First-principles data

- wurtsalt N₂ZnZr, electrons as charge carriers: r²SCAN + spin-orbit coupling highest power factor over relaxation time (300 K) 56 ×10¹⁰ W/(m K² s), highest power factor over relaxation time (600 K) 97 ×10¹⁰ W/(m K² s), highest power factor over relaxation time (900 K) 120 ×10¹⁰ W/(m K² s)
- GeNbRh in F4̄3m, electrons as charge carriers: r²SCAN + spin-orbit coupling (remark: The undoped crystal's own electrons and holes change the coefficient by 10 μV/K or more up to 10¹⁸ per cm³ at 900 K, and the second set's often at heavier doping and lower temperature too. Those values hang on the gap, and on giving electrons and holes the same relaxation time. HSE06 gives these bands a gap of 1.33 eV) highest power factor over relaxation time (300 K) 7.5 ×10¹⁰ W/(m K² s), highest power factor over relaxation time (600 K) 20 ×10¹⁰ W/(m K² s), highest power factor over relaxation time (900 K) 37 ×10¹⁰ W/(m K² s)
- Ge₅SeTe₄ in C2/m, holes in the valence band: r²SCAN + spin-orbit coupling (remark: The undoped crystal's own electrons and holes change the coefficient by 10 μV/K or more up to 10¹⁸ per cm³ at 300 K, up to 10¹⁹ at 600 K and up to 10²⁰ at 900 K, and the second set's often at heavier doping and lower temperature too. Those values hang on the gap, and on giving electrons and holes the same relaxation time. r2SCAN usually makes a gap too narrow. HSE06 gives these bands a gap of 0.28 eV) highest power factor over relaxation time (300 K) 27 ×10¹⁰ W/(m K² s), highest power factor over relaxation time (600 K) 77 ×10¹⁰ W/(m K² s), highest power factor over relaxation time (900 K) 130 ×10¹⁰ W/(m K² s)
- Ba2CaTeO6 in Fm-3m, holes: HSE06 + spin-orbit coupling highest power factor over relaxation time (300 K) 33 ×10¹⁰ W/(m K² s), highest power factor over relaxation time (600 K) 55 ×10¹⁰ W/(m K² s), highest power factor over relaxation time (900 K) 63 ×10¹⁰ W/(m K² s)
- Cd₂OTe in I4̄2d, holes in the valence band: HSE06 + spin-orbit coupling highest power factor over relaxation time (300 K) 19 ×10¹⁰ W/(m K² s), highest power factor over relaxation time (600 K) 35 ×10¹⁰ W/(m K² s), highest power factor over relaxation time (900 K) 42 ×10¹⁰ W/(m K² s)
- BaHfO₈P₂ in P3̄m1, electrons as charge carriers: HSE06 + spin-orbit coupling highest power factor over relaxation time (300 K) 3.7 ×10¹⁰ W/(m K² s), highest power factor over relaxation time (600 K) 10 ×10¹⁰ W/(m K² s), highest power factor over relaxation time (900 K) 16 ×10¹⁰ W/(m K² s)
- Ga₂Se₄Sr in Cccm, electrons as charge carriers: r²SCAN + spin-orbit coupling highest power factor over relaxation time (300 K) 3.9 ×10¹⁰ W/(m K² s), highest power factor over relaxation time (600 K) 12 ×10¹⁰ W/(m K² s), highest power factor over relaxation time (900 K) 23 ×10¹⁰ W/(m K² s)
- Ag₂SiTe₄Zn in I4̄2m, holes in the valence band: HSE06 + spin-orbit coupling highest power factor over relaxation time (300 K) 8.8 ×10¹⁰ W/(m K² s), highest power factor over relaxation time (600 K) 27 ×10¹⁰ W/(m K² s), highest power factor over relaxation time (900 K) 46 ×10¹⁰ W/(m K² s)
- Ga₂S₂Se₂Zn in C2, holes in the valence band: HSE06 + spin-orbit coupling highest power factor over relaxation time (with a coefficient of at least 100 microvolt per K, 300 K) 9.0 ×10¹⁰ W/(m K² s)
- Ge₄Se₃Te in Pmn2₁, holes in the valence band: r²SCAN + spin-orbit coupling (remark: The undoped crystal's own electrons and holes change the coefficient by 10 μV/K or more up to 10¹⁸ per cm³ at 600 K and up to 10¹⁹ at 900 K, and the second set's often at heavier doping and lower temperature too. Those values hang on the gap, and on giving electrons and holes the same relaxation time. r2SCAN usually makes a gap too narrow. HSE06 gives these bands a gap of 0.81 eV) highest power factor over relaxation time (with a coefficient of at least 100 microvolt per K, 300 K) 22 ×10¹⁰ W/(m K² s)
- CaMgSn in Pnma, electrons as charge carriers: HSE06 + spin-orbit coupling highest power factor over relaxation time (with a coefficient of at least 100 microvolt per K, 600 K) 34 ×10¹⁰ W/(m K² s)
- Bi2O3 in P-421c, holes: r²SCAN + spin-orbit coupling (remark: The holes are so heavy that they may hop rather than move in bands, which the calculation assumes) highest power factor over relaxation time (300 K) 13 ×10¹⁰ W/(m K² s), highest power factor over relaxation time (600 K) 21 ×10¹⁰ W/(m K² s), highest power factor over relaxation time (900 K) 24 ×10¹⁰ W/(m K² s)